* Al5ZnAg6 [C2/m]: r²SCAN permittivity at 633 nm (ε1) -12, permittivity at 633 nm (ε2) 33
* Pb2CGe [I-42d]: mBEEF (remark: doubtful: it includes the strain energy of another functional's geometry) energy of formation 0.9 eV per atom
* AuSc4Se3 [P2/c]: PBEsol density of states within about 0.4 eV of the Fermi level 0.560 states/eV per atom
* Pu2PbO6 [C2/m]: r²SCAN energy above hull 117 meV/atom, cohesive energy 5.52 eV/atom, density 8.35 g/cm³, formation energy with spin-orbit coupling -2.616 eV/atom
* Si4ON4 [Pmc21]: r²SCAN energy of formation -1.4 eV per atom
* ZnIr4Ca2P3 [P-4m2]: r²SCAN volume 16 Å³ per atom
* WFeNi2 [I-4m2]: r²SCAN wavelength (dip in reflectance) 670 nm, reflectance (dip in reflectance) 55 %
* In2RhHf6 [P-62m]: r²SCAN permittivity at 633 nm (ε1) 2.6, permittivity at 633 nm (ε2) 18
* CrAsO4 [Imma]: r2SCAN+U isochoric specific heat at 298 K 0.544 J/(g K)
* Zn4CdO5 [I-4m2]: r2SCAN with spin–orbit coupling (remark: The undoped crystal's own electrons and holes change the coefficient by 10 μV/K or more up to 10¹⁸ per cm³ at 600 K and up to 10¹⁹ at 900 K, and the second set's often at heavier doping and lower temperature too. Those values, of which some even have their sign reversed, hang on the gap, and on giving electrons and holes the same relaxation time. r2SCAN usually makes a gap too narrow. HSE06 gives these bands a gap of 1.88 eV) undoped Seebeck coefficient (600 K) -488 μV/K, undoped Seebeck coefficient (900 K) -317 μV/K
* Sr3Al2MoO9 [P-3m1], electrons: r2SCAN with spin–orbit coupling Seebeck coefficient at 300 K (doping 1e+18 per cm³) -678 μV/K, Seebeck coefficient at 300 K (doping 1e+19 per cm³) -483 μV/K, Seebeck coefficient at 300 K (doping 1e+20 per cm³) -303 μV/K, Seebeck coefficient at 300 K (doping 1e+21 per cm³) -143 μV/K
* MgZnGa2 [Pnma]: r²SCAN volume 17 Å³ per atom
* A15 GaMo3(100) surface, a half layer of Mo termination above Mo2Ga: r²SCAN tensile surface stress averaged over directions 2.5 N/m
* SnIrTi [F-43m]: r²SCAN electrons per atom (filled shells, Sn 5p) 2.9, band centre from the Fermi level (filled shells, Sn 5p) -2.99 eV
* TlPdTc2O8 [P-1]: r2SCAN shifted to the HSE06 gap computed onset above band gap 0.01 eV, onset of direct absorption at 10 per μm 1.37 eV, direct absorption at 589 nm 23 per μm, efficiency of an ideal solar cell 0.5 μm thick by direct absorption 33.4 %
* SnCaN2(11-20) surface [R-3m], 13.2-Å-thick slab: PBEsol surface ionization energy 3.9 eV
* TlErS2 [P63/mmc]: TASK largest spin moment on one atom 2.858 μB
* LaCsPo2 [R-3m]: r2SCAN with spin–orbit coupling valence spin splitting 0.00 meV, valence spin splitting coefficient α 0.00 eV Å, conduction spin splitting 0.00 meV, conduction spin splitting coefficient α 0.00 eV Å
* InSr4Si [C2/c]: r²SCAN mean Bader charge (Sr) 1.21 e, mean Bader charge (In) -2.74 e, mean Bader charge (Si) -2.08 e
* GaTl3K2I6 [C2/m]: r2SCAN+rVV10 energy of formation -1.0 eV per atom
* Cs2SiCl5Br [I4mm], using the Cs2GeCl5Br cell parameters: PBEsol lowest optical phonon at the zone centre (negative if imaginary) 45.32 cm⁻¹, mean electronic relative permittivity 2.900, long-wavelength refractive index (mean over directions) 1.703, birefringence (extraordinary less ordinary index) 0.013
* Ag2Ca3Si [P4/mmm]: HSE06 lowest optical phonon at the zone centre (negative if imaginary) 63.76 cm⁻¹
* BaCoF6 [R-3m]: r²SCAN volume 14 Å³ per atom
* Ga3RhYGe [I4mm]: r²SCAN reflectance (450 nm) 54 %, reflectance (550 nm) 56 %, reflectance (633 nm) 54 %, reflectance (650 nm) 54 %